At the r²SCAN+rVV10 level, a-NbLaOx (Nb:La = 53:47) (remark: a learned potential made the glass) shows a vibrational entropy at 300 K of 2.66 k_B per atom and a vibrational zero-point energy of 63.9 meV atom⁻¹.

According to r²SCAN+rVV10, amorphous Si50Al25Ti25 oxide (remark: a learned potential made the glass) has a vibrational entropy at 300 K of 1.82 k_B per atom and a vibrational zero-point energy of 94.1 meV atom⁻¹.

At the r²SCAN+rVV10 level, amorphous Ge35Se36Te29 (remark: a learned potential made the glass) shows a vibrational entropy at 300 K of 5.14 k_B per atom and a vibrational zero-point energy of 24.9 meV atom⁻¹.

According to r²SCAN+rVV10, amorphous Hf55Sc25Al20 oxynitride with 50% N (remark: a learned potential made the glass) has a vibrational entropy at 300 K of 2.26 k_B per atom and a vibrational zero-point energy of 72.5 meV atom⁻¹.

According to r²SCAN+rVV10, amorphous Ge31Sb7Te32Se30 (remark: a learned potential made the glass) has a vibrational entropy at 300 K of 5.28 k_B per atom and a vibrational zero-point energy of 23.5 meV atom⁻¹.

At the r²SCAN+rVV10 level, a-As–Te (13 at.% As and 87 at.% Te) (remark: a learned potential made the glass) shows a vibrational entropy at 300 K of 6.11 k_B per atom and a vibrational zero-point energy of 17.1 meV atom⁻¹.

At the DFT (r2SCAN) level, Co–Hf–B metallic glass (66 at.% Co, 16 at.% Hf and 18 at.% B) (remark: a learned potential made the glass) shows a vibrational entropy at 300 K of 3.37 k_B per atom and a vibrational zero-point energy of 44.6 meV atom⁻¹.

According to r²SCAN+rVV10, a-Ga-In-Sn-O (cation ratio Ga:In:Sn = 36:33:31) (remark: a learned potential made the glass) has a vibrational entropy at 300 K of 2.45 k_B per atom and a vibrational zero-point energy of 67.0 meV atom⁻¹.

At the r²SCAN+rVV10 level, amorphous Ti23Ta22Te55 oxide (remark: a learned potential made the glass) shows a vibrational entropy at 300 K of 2.59 k_B per atom and a vibrational zero-point energy of 67.2 meV atom⁻¹.

According to r²SCAN+rVV10, a-BiGaTeOx (Bi:Ga:Te = 46:40:14) (remark: a learned potential made the glass) has a vibrational entropy at 300 K of 3.02 k_B per atom and a vibrational zero-point energy of 59.3 meV atom⁻¹.

At the r²SCAN+rVV10 level, a-Si0.473C0.231N0.297:H (9 at.% H, 2.429 g/cm3) (remark: a learned potential made the glass) shows a vibrational entropy at 300 K of 1.25 k_B per atom and a vibrational zero-point energy of 115 meV atom⁻¹.

At the r²SCAN+rVV10 level, a-HfSiSrOx (Hf:Si:Sr = 57:35:8) (remark: a learned potential made the glass) shows a vibrational entropy at 300 K of 2.24 k_B per atom and a vibrational zero-point energy of 79.5 meV atom⁻¹.

According to DFT (r2SCAN), Fe–Nb–Cr–Sc metallic glass (58 at.% Fe, 20 at.% Nb, 11 at.% Cr and 11 at.% Sc) (remark: a learned potential made the glass) has a vibrational entropy at 300 K of 3.82 k_B per atom and a vibrational zero-point energy of 33.5 meV atom⁻¹.

At the r²SCAN+rVV10 level, a-TiLaSiOx (Ti:La:Si = 50:26:24) (remark: a learned potential made the glass) shows a vibrational entropy at 300 K of 2.21 k_B per atom and a vibrational zero-point energy of 77.2 meV atom⁻¹.

According to r²SCAN+rVV10, a-SiMgOx (Si:Mg = 60:40) (remark: a learned potential made the glass) has a vibrational entropy at 300 K of 1.78 k_B per atom and a vibrational zero-point energy of 94.3 meV atom⁻¹.

At the r²SCAN+rVV10 level, amorphous Hf65Al35 oxynitride with 50% N (remark: a learned potential made the glass) shows a vibrational entropy at 300 K of 2.20 k_B per atom and a vibrational zero-point energy of 75.3 meV atom⁻¹.

At the r²SCAN+rVV10 level, amorphous Zn75Si25 oxide (remark: a learned potential made the glass) shows a vibrational entropy at 300 K of 2.49 k_B per atom and a vibrational zero-point energy of 72.6 meV atom⁻¹.

According to r²SCAN+rVV10, a-Sb–Te (26 at.% Sb and 74 at.% Te) (remark: a learned potential made the glass) has a vibrational entropy at 300 K of 6.17 k_B per atom and a vibrational zero-point energy of 16.1 meV atom⁻¹.

According to r²SCAN+rVV10, a-Ge–Si–Te–Se (25 at.% Ge, 8 at.% Si, 14 at.% Te and 53 at.% Se) (remark: a learned potential made the glass) has a vibrational entropy at 300 K of 4.77 k_B per atom and a vibrational zero-point energy of 29.7 meV atom⁻¹.

At the r²SCAN+rVV10 level, amorphous boron yttrium oxide (B0.68Y0.32O1.5) (remark: a learned potential made the glass) shows a vibrational entropy at 300 K of 1.79 k_B per atom and a vibrational zero-point energy of 108 meV atom⁻¹.

According to DFT (r2SCAN), a-WBN (atomic ratio W:B:N = 50:40:10) (remark: a learned potential made the glass) has a vibrational entropy at 300 K of 2.72 k_B per atom and a vibrational zero-point energy of 65.8 meV atom⁻¹.

According to r²SCAN+rVV10, a-In-Sn-O (cation ratio In:Sn = 72:28) (remark: a learned potential made the glass) has a vibrational entropy at 300 K of 2.59 k_B per atom and a vibrational zero-point energy of 62.7 meV atom⁻¹.

According to r²SCAN+rVV10, a-Ge–Sb–Se (20 at.% Ge, 22 at.% Sb and 58 at.% Se) (remark: a learned potential made the glass) has a vibrational entropy at 300 K of 5.14 k_B per atom and a vibrational zero-point energy of 24.6 meV atom⁻¹.

According to r²SCAN+rVV10, a-As–Se–S (19 at.% As, 37 at.% Se and 44 at.% S) (remark: a learned potential made the glass) has a vibrational entropy at 300 K of 4.59 k_B per atom and a vibrational zero-point energy of 33.4 meV atom⁻¹.

According to r²SCAN+rVV10, amorphous titanium zirconium oxide (Ti0.6Zr0.4O2) (remark: a learned potential made the glass) has a vibrational entropy at 300 K of 2.10 k_B per atom and a vibrational zero-point energy of 72.6 meV atom⁻¹.

At the r²SCAN+rVV10 level, a-Si-Mg-O-N (cation ratio Si:Mg = 88:12, N/(N+O) = 0.59) (remark: a learned potential made the glass) shows a vibrational entropy at 300 K of 1.37 k_B per atom and a vibrational zero-point energy of 106 meV atom⁻¹.

According to r²SCAN+rVV10, a-Si–Se (15 at.% Si and 85 at.% Se) (remark: a learned potential made the glass) has a vibrational entropy at 300 K of 4.86 k_B per atom and a vibrational zero-point energy of 31.3 meV atom⁻¹.

At the r²SCAN+rVV10 level, a-SiLaNbBiOx (Si:La:Nb:Bi = 43:24:19:14) (remark: a learned potential made the glass) shows a vibrational entropy at 300 K of 2.39 k_B per atom and a vibrational zero-point energy of 78.8 meV atom⁻¹.

According to r²SCAN+rVV10, a-AlSiOx (Al:Si = 68:32) (remark: a learned potential made the glass) has a vibrational entropy at 300 K of 1.62 k_B per atom and a vibrational zero-point energy of 95.7 meV atom⁻¹.

According to r²SCAN+rVV10, amorphous C52Si24N14O10 at 2.413 g/cm³ (remark: a learned potential made the glass) has a vibrational entropy at 300 K of 1.137 k_B per atom and a vibrational zero-point energy of 128 meV atom⁻¹.

At the r²SCAN+rVV10 level, a-Ge–Te–S (24 at.% Ge, 26 at.% Te and 50 at.% S) (remark: a learned potential made the glass) shows a vibrational entropy at 300 K of 4.35 k_B per atom and a vibrational zero-point energy of 35.9 meV atom⁻¹.

According to r²SCAN+rVV10, a-As–Sb–Se–S (31 at.% As, 26 at.% Sb, 18 at.% Se and 25 at.% S) (remark: a learned potential made the glass) has a vibrational entropy at 300 K of 4.77 k_B per atom and a vibrational zero-point energy of 28.2 meV atom⁻¹.